{"compound": "La1 Ru1 Zn1", "space_group": "P-6m2, hexagonal", "method": "DFT-PBEsol", "cell volume V (Z = 1) [Å³]": 62.73}
{"compound": "Hf2 N1 Sc1", "space_group": "Cmmm, orthorhombic", "method": "DFT (LDA)", "cell volume V [Å³]": 134.0, "number of atoms in the cell": 8}
{"compound": "LaCuZn2Si", "space_group": "Imm2", "method": "DFT-PBEsol", "unit cell volume (Z = 2) [Å³]": 177.2}
{"compound": "As1 Ga1 In1 Sb1", "space_group": "Pmm2, orthorhombic", "method": "DFT-PBE", "volume of the unit cell (4 atoms) [Å³]": 119.4, "volume per atom [Å³]": 29.85}
{"compound": "Hg3 Mg5 S7 Se1", "space_group": "P3m1, trigonal", "method": "SevenNet-l3i5 (machine-learned potential)", "conventional cell volume [Å³]": 400.8, "number of formula units Z": 1, "volume per atom [Å³]": 25.05}
{"compound": "Ag1 Ba1 Bi1 Sr1", "space_group": "F-43m, cubic", "method": "PET-OMAD-S (machine-learned potential)", "conventional cell volume [Å³]": 535.5, "number of formula units Z": 4, "volume per atom [Å³]": 33.47}
{"compound": "rock-salt silicon carbide", "space_group": "Fm-3m, cubic", "method": "revTPSS", "cell volume [Å³]": 65.47, "number of formula units Z": 4}
{"compound": "wolframite-type indium vanadate", "space_group": "P2/c, monoclinic", "method": "MACE-MPA-0 (machine-learned potential)", "unit-cell volume (12 atoms) [Å³]": 137.6}
{"compound": "C3 Hf1 Ti2", "space_group": "Immm, orthorhombic", "method": "DFT-r2SCAN", "volume of the conventional unit cell (12 atoms) [Å³]": 131.8}
{"compound": "Dy5 Mg24", "space_group": "I-43m, cubic", "method": "DFT-r2SCAN", "unit cell volume (Z = 2) [Å³]": 1415}
{"compound": "Ag2 Ga2 Mg4 S1 Se7", "space_group": "Pm, monoclinic", "method": "PET-MAD-S 1.6 (machine-learned potential)", "conventional cell volume (16 atoms) [Å³]": 403.4}
{"compound": "Ag5 Zn1", "space_group": "R-3c, rhombohedral", "method": "DFT-r2SCAN", "conventional cell volume (hexagonal axes, 36 atoms) [Å³]": 602.6}
{"compound": "α-silver gallium oxide", "space_group": "R-3m, rhombohedral", "method": "DFT-r2SCAN", "conventional cell volume (hexagonal axes) [Å³]": 143.6, "number of formula units Z": 3}
{"compound": "In2 Mg1 N2", "space_group": "R-3m, rhombohedral", "method": "MACE-MPA-0 (machine-learned potential)", "conventional cell volume (hexagonal axes) [Å³]": 226.4, "number of formula units Z": 3}
{"compound": "Mo1 Na2 O6 Re1", "space_group": "R-3, rhombohedral", "method": "DFT-PBE", "unit cell volume (hexagonal axes, Z = 3) [Å³]": 351.3}
{"compound": "carbon tetrafluoride phase II", "method": "HSE06+D3", "unit cell volume [Å³]": 268.4, "number of formula units Z": 4}